Simulation summary

## rhombohedral Al$_2$In$_3$N$_3$P$_2$ (R3m)
r2SCAN meta-GGA results
unit cell volume (hexagonal axes, 30 atoms): 513.0 Å³

## rhombohedral In$_2$Ir$_3$Zr$_2$ (R$\bar{3}$m)
PET-OMat-S (machine-learned potential) results
unit cell volume (hexagonal axes, Z = 3): 408.3 Å³

## cubic Co$_7$Mn (Fm$\bar{3}$m)
SevenNet-l3i5 (machine-learned potential) results
unit cell volume: 332.2 Å³
number of atoms in the cell: 32
volume per atom: 10.38 Å³

## monoclinic Pa$_2$Se$_6$Zr (C2/m)
r2SCAN+rVV10 results
unit cell volume: 537.1 Å³
number of formula units Z: 2

## orthorhombic FGa (Imma)
r2SCAN+D3(BJ) results
unit cell volume: 132.0 Å³
number of atoms in the cell: 8

## tetragonal C$_5$HfNbTi$_3$ (I4mm)
r2SCAN meta-GGA results
unit cell volume: 217.8 Å³
number of atoms in the cell: 20

## monoclinic Cr$_2$In$_4$SSe$_7$ (Cm)
PET-OMat-S (machine-learned potential) results
unit cell volume (28 atoms): 717.3 Å³
volume per atom: 25.62 Å³

## tetragonal CFeGaLu$_2$ (P4/mmm)
DFT (PBEsol) results
unit cell volume (5 atoms): 80.90 Å³

## orthorhombic CuMgTe$_2$ (Amm2)
DFT (PBEsol) results
unit cell volume (Z = 2): 188.5 Å³
volume per atom: 23.56 Å³

## orthorhombic CrN$_3$Pr$_2$ (Immm)
r2SCAN+rVV10 results
unit cell volume: 176.3 Å³
number of atoms in the cell: 12

## Ag16Hg7NiSn8Se8S24 (Cm)
r2SCAN+rVV10 results
unit cell volume: 3156 Å³
number of atoms in the cell: 128

## monoclinic Cs$_2$Hg$_2$SnTe$_4$ (C2/m)
r2SCAN meta-GGA results
unit cell volume: 698.3 Å³
number of formula units Z: 2

## rhombohedral SSbTi$_2$ (R3m)
OFR2 results
unit cell volume (hexagonal axes, Z = 3): 210.1 Å³

## Fe3O4 (C2/m)
r2SCAN+U results
unit cell volume (56 atoms): 613.2 Å³

## monoclinic AsKSe$_2$ (Cc)
r2SCAN meta-GGA results
unit cell volume (Z = 8): 1024 Å³

## tetragonal BaCuNiP$_2$ (I$\bar{4}$m2)
DFT (PBEsol) results
unit cell volume: 184.3 Å³
number of atoms in the cell: 10